Simulation summary

rhombohedral NiTiO3(10-11) on top of Ruddlesden-Popper Ba2ZrS4(001) / r2SCAN+rVV10 / work of separation: 1.01 J/m² / shortest distance across: 2.35 Å / interface dipole: 1.55 eV
tetragonal KBaMgGaS4 (I-4) / DFT (r2SCAN) / density: 3.23 g/cm³ / cohesive energy: 3.98 eV/atom
triclinic CuRhCl4 (P-1) / r2SCAN+rVV10 / energy above hull: 11 meV/atom / cohesive energy: 3.36 eV/atom / density: 4.22 g/cm³
SrAs2O4 (C2), (40-1) surface, ending in As over O, O, O, As, Sr, O and As, from the bulk band edges / r2SCAN+rVV10 / surface ionization energy: 6.22 eV
orthorhombic SrGdCuSe3 (Pnma) / r2SCAN+rVV10 shifted to the HSE06 gap / refractive index at long wavelengths: 2.59 / electronic permittivity: 6.72 / refractive index at 589 nm: 2.84 / birefringence at long wavelengths: 0.079 / birefringence at 589 nm: 0.116 / onset of direct absorption at 1 per μm: 2.26 eV
monoclinic C10H6Br4Cl2CuN2 (C2/c) / hybrid DFT (HSE06) / sizes of the largest moments within atomic spheres (Cu): 0.68 μB
tetragonal LaPd4Au2 (I4/mmm) / DFT (r2SCAN) / field gradient's asymmetry (La): 0.00 / field gradient Vzz (Pd): 10.5 ×10²¹ V/m² / field gradient's asymmetry (Pd): 0.38
hexagonal AuSc4N3 (P63/mmc) / DFT (r2SCAN) / interband ε2 (0.5 eV): 25 / interband ε2 (0.75 eV): 23 / interband ε2 (1 eV): 23 / interband ε2 (1.25 eV): 21 / interband ε2 (1.5 eV): 13 / interband ε2 (2 eV): 5.3
monoclinic NaAgO2 (C2/m) / DFT (r2SCAN) / volume: 12.9 Å³/atom
monoclinic PbSn(PO4)2 (P21/c) / r2SCAN shifted to the HSE06 gap / refractive index at 589 nm (perpendicular to the bc plane): 1.79 / refractive index at 589 nm (along c): 1.80 / refractive index at 589 nm (along b): 1.81
tetragonal Y2Ni4InSi3 (P-4m2) / DFT (r2SCAN) / bulk modulus: 137 GPa
cubic Ba4Te3O (Pm-3m) / WC / hole mass (harmonic mean over directions): 1.188 m_e
monoclinic Ba3SrMg2Si4O14 (Cm), +2% uniaxial strain along [010] / hybrid DFT (HSE06) / lattice constant a: 11.45 Å / lattice constant b: 11.85 Å / lattice constant c: 5.317 Å / density: 4.074 g/cm³ / mean distance to the nearest neighbour: 1.824 Å / shortest distance from Ba to its first shell of neighbours: 2.645 Å
FrNiP3O9 (R32) / r2SCAN+U shifted to the HSE06 gap / refractive index at long wavelengths: 1.56 / electronic permittivity: 2.44 / refractive index at 589 nm: 1.57 / birefringence at long wavelengths: 0.020 / birefringence at 589 nm: 0.021 / Abbe number: 73
LaEuGa3O7 (Cmm2) / DFT (r2SCAN) / volume: 14.3 Å³/atom
hexagonal Hf3CoCu2Al3 (P-62m) / DFT (r2SCAN) / mean Bader basin volume (Hf): 14.8 Å³ / mean Bader basin volume (Co): 25.1 Å³ / mean Bader basin volume (Cu): 22.0 Å³ / mean Bader basin volume (Al): 9.6 Å³
orthorhombic HfCoAs (Pnma), electron carriers / HSE06 with spin–orbit coupling / Seebeck coefficient at 900 K (doping 1e+18 per cm³): -49 μV/K / Seebeck coefficient at 900 K (doping 1e+19 per cm³): -50 μV/K / Seebeck coefficient at 900 K (doping 1e+20 per cm³): -57 μV/K / Seebeck coefficient at 900 K (doping 1e+21 per cm³): -64 μV/K
triclinic In3TaO7 (P-1) / DFT (r2SCAN) / energy above hull: 99 meV/atom / cohesive energy: 5.36 eV/atom / density: 7.80 g/cm³ / formation energy with spin-orbit coupling: -2.175 eV/atom
Cr3BO6 (Pnma) / DFT (r2SCAN) / bulk modulus: 220 GPa
monoclinic Sc2Hf3Fe2 (C2/m) / DFT (r2SCAN) / nearest neighbours (Hf–Fe): 2.60 Å / nearest neighbours (Sc–Fe): 2.67 Å
orthorhombic ZrSnSeS3 (Pmn21) / r2SCAN+rVV10 / rms displacement along one axis at 298 K (Zr): 0.133 Å / rms displacement along one axis at 298 K (Sn): 0.130 Å / rms displacement along one axis at 298 K (Se): 0.112 Å / rms displacement along one axis at 298 K (S): 0.112 Å
tetragonal Hf2Pd2InSb(101) (I-42d), top layer HfSb, then Pd, from the bulk band edges / DFT (r2SCAN) / surface ionization energy: 4.18 eV
HfZnGaAl (Pmmm) / DFT (r2SCAN) / resistivity at 300 K: 7.1 μΩ cm
tetragonal Pd6CuGa (P4/mmm) / DFT (r2SCAN) / reflectance (450 nm): 57 % / reflectance (550 nm): 65 % / reflectance (633 nm): 67 % / reflectance (650 nm): 67 %